DFT results

formula & symmetry & theory & result \\
\hline
Sc2HfPt3 & Immm & r²SCAN & mean Bader charge (Sc) 1.68 e; mean Bader charge (Hf) 1.85 e; mean Bader charge (Pt) -1.74 e \\
MnRuSi$_{2}$ & No. 123 & r²SCAN & mean Bader charge (Mn) -0.11 e; mean Bader charge (Ru) -0.83 e; mean Bader charge (Si) 0.47 e \\
W$_{2}$C (ditungsten carbide) & No. 60 & r²SCAN & mean Bader charge (W) 0.88 e; mean Bader charge (C) -1.76 e \\
O$_{8}$RbV$_{3}$ & No. 11 & r²SCAN & mean Bader charge (Rb) 0.92 e; mean Bader charge (V) 2.29 e; mean Bader charge (O) -0.97 e \\
Hf$_{3}$NZr & No. 71 & r²SCAN & mean Bader charge (Hf) 0.37 e; mean Bader charge (Zr) 0.94 e; mean Bader charge (N) -2.03 e \\
NaGdRe4O16·4H2O & P-4n2 & r²SCAN & mean Bader charge (Na) 0.92 e; mean Bader charge (Gd) 2.34 e; mean Bader charge (Re) 2.95 e; mean Bader charge (O) -1.01 e; mean Bader charge (H) 0.64 e \\
tetragonal Ruddlesden-Popper Hf$_{2}$O$_{7}$Sr$_{3}$ & - & r²SCAN & mean Bader charge (Sr) 1.62 e; mean Bader charge (Hf) 2.67 e; mean Bader charge (O) -1.45 e \\
Mg$_{14}$NbSn & No. 38 & r²SCAN & mean Bader charge (Mg) 0.53 e; mean Bader charge (Nb) -4.07 e; mean Bader charge (Sn) -2.42 e \\
Ni$_{6}$Pt$_{5}$ & No. 1 & r²SCAN & mean Bader charge (Ni) 0.35 e; mean Bader charge (Pt) -0.42 e \\
Br$_{7}$SV$_{3}$ & No. 8 & r2SCAN+U+rVV10 & mean Bader charge (V) 1.60 e; mean Bader charge (S) -0.92 e; mean Bader charge (Br) -0.56 e \\
C$_{4}$HfNb$_{3}$ & No. 65 & r²SCAN & mean Bader charge (Hf) 2.03 e; mean Bader charge (Nb) 1.86 e; mean Bader charge (C) -1.90 e \\
CaMg$_{5}$Rh$_{2}$ & No. 71 & r²SCAN & mean Bader charge (Ca) 1.39 e; mean Bader charge (Mg) 1.28 e; mean Bader charge (Rh) -3.90 e \\
Au$_{4}$GeMg$_{5}$ & No. 123 & r²SCAN & mean Bader charge (Mg) 1.61 e; mean Bader charge (Au) -1.66 e; mean Bader charge (Ge) -1.41 e \\
Al$_{3}$Te$_{4}$ & No. 166 & r2SCAN+rVV10 & mean Bader charge (Al) 1.68 e; mean Bader charge (Te) -1.26 e \\
Pt$_{3}$Y$_{2}$Zn & No. 194 & r²SCAN & mean Bader charge (Y) 1.70 e; mean Bader charge (Pt) -1.21 e; mean Bader charge (Zn) 0.22 e \\
AgAu$_{3}$Y$_{2}$ & No. 164 & r²SCAN & mean Bader charge (Y) 1.80 e; mean Bader charge (Ag) -0.12 e; mean Bader charge (Au) -1.16 e \\
CuNpCl6 & C2/m & r2SCAN+U+rVV10 & mean Bader charge (Cu) 1.01 e; mean Bader charge (Np) 2.32 e; mean Bader charge (Cl) -0.56 e \\
Br$_{6}$LiNaPa & No. 163 & r2SCAN+rVV10 & mean Bader charge (Na) 0.88 e; mean Bader charge (Li) 0.91 e; mean Bader charge (Pa) 2.34 e; mean Bader charge (Br) -0.69 e \\
AgIn$_{3}$Mg$_{3}$Rh$_{2}$ & No. 189 & r²SCAN & mean Bader charge (Mg) 1.55 e; mean Bader charge (Rh) -1.33 e; mean Bader charge (Ag) -1.69 e; mean Bader charge (In) -0.10 e \\
Sn2Nb2O7 & Fd-3m & r²SCAN & mean Bader charge (Sn) 1.54 e; mean Bader charge (Nb) 2.87 e; mean Bader charge (O) -1.26 e \\
Ca$_{2}$Mn$_{2}$O$_{5}$ & No. 46 & r2SCAN+U & mean Bader charge (Ca) 1.59 e; mean Bader charge (Mn) 1.73 e; mean Bader charge (O) -1.33 e \\
simple cubic tin & - & r²SCAN & mean Bader charge (Sn) 0.00 e \\
As$_{6}$Ba$_{3}$Pa$_{2}$Pu & No. 12 & r2SCAN+rVV10 & mean Bader charge (Ba) 1.28 e; mean Bader charge (Pa) 1.90 e; mean Bader charge (Pu) 1.54 e; mean Bader charge (As) -1.53 e \\
CsHgScSe$_{3}$ & No. 63 & r2SCAN+rVV10 & mean Bader charge (Cs) 0.80 e; mean Bader charge (Hg) 0.24 e; mean Bader charge (Sc) 1.83 e; mean Bader charge (Se) -0.96 e \\